Calculations on the point defect Al_Si in spinel dimagnesium silicate (optimal growth conditions for forming the defect) with r2SCAN with HSE06 band edges (remark: further charges may be stable) yield a formation energy with Fermi level at valence band top (charge 0) of 1.53 eV and a formation energy with Fermi level at valence band top (charge -1) of 3.53 eV.